Calculations on SrAg$_{2}$SiSe$_{4}$ (space group I$\bar{4}$2m) with r²SCAN yield a unit-cell volume of 401.8 Å³ and a number of formula units Z of 2.
With r²SCAN, we obtain for Sc2Se3 (space group R-3) a unit-cell volume (hexagonal axes, Z = 6) of 740.0 Å³.
Calculations on Cu4Sn2S2TeSe3 (space group P1) with MACE-MPA-0 (machine-learned potential) yield a unit-cell volume of 283.3 Å³ and a number of formula units Z of 1.
With r²SCAN, we obtain for BaTe2O7 (space group C2/c) a unit-cell volume of 529.6 Å³ and a number of formula units Z of 4.
Calculations on BiLiOS (space group P4/nmm) with vdW-DF-cx yield a unit-cell volume of 133.3 Å³ and a number of formula units Z of 2.
With HSE06, we obtain for 9R perovskite BaSiO$_{3}$ a unit-cell volume (hexagonal axes) of 528.7 Å³, a number of formula units Z of 9 and a volume per atom of 11.75 Å³.
With PET-OMAD-S (machine-learned potential), we obtain for Pt$_{4}$Al$_{5}$Ge (space group Cmmm) a unit-cell volume (20 atoms) of 302.0 Å³.
With PBE, we obtain for Tm$_{12}$Fe$_{3}$In$_{2}$ (space group I4/mmm) a unit-cell volume (34 atoms) of 860.2 Å³.